DFT results

## FeIrCl6 (#163)
r2SCAN+SOC results
m_L(Fe) with spins along the c direction: 0.059 μ_B
m_L(Ir) with spins along the c direction: 0.030 μ_B
Fe orbital magnetic moment (spin quantization axis along [1 −1 0]): 0.084 μ_B
Ir orbital magnetic moment (spin quantization axis along [1 −1 0]): 0.016 μ_B
Cl orbital magnetic moment (spin quantization axis along [1 −1 0]): 0.004 μ_B

## Cs2VIBr5 (I4mm)
r2SCAN+SOC results
orbital moment μ_L of V for b-axis magnetisation: -0.018 μ_B
orbital moment μ_L of I for b-axis magnetisation: 0.009 μ_B
m_L(V) with spins along the c direction: -0.062 μ_B
m_L(I) with spins along the c direction: 0.015 μ_B

## KYCrCl6 (#15)
r2SCAN+SOC results
orbital moment of Cr with magnetisation in the [1 0 −0.36] direction: -0.030 μ_B

## TiV2Ni (#99)
r2SCAN+SOC results
m_L(Ti) with spins along the c direction: -0.003 μ_B
m_L(Ti) with spins along the a direction: -0.001 μ_B

## La2MgFe2 (#65)
r2SCAN+SOC results
orbital moment μ_L of Mg for b-axis magnetisation: 0.004 μ_B
m_L(Mg) with spins along the c direction: 0.001 μ_B

## Y6CoRh5 (#65)
r2SCAN+SOC results
orbital moment μ_L of Co for b-axis magnetisation: 0.052 μ_B
m_L(Co) with spins along the a direction: 0.052 μ_B

## VNi6Ir2 (#12)
r2SCAN+SOC results
V orbital magnetic moment (spin quantization axis along [201]): -0.008 μ_B

## Ag3Bi3MnSe8 (#166)
r2SCAN+SOC results
m_L(Ag) with spins along the c direction: 0.003 μ_B
m_L(Bi) with spins along the c direction: -0.002 μ_B
m_L(Mn) with spins along the c direction: 0.025 μ_B
m_L(Ag) with spins along the a direction: 0.002 μ_B
m_L(Bi) with spins along the a direction: -0.003 μ_B
m_L(Mn) with spins along the a direction: 0.031 μ_B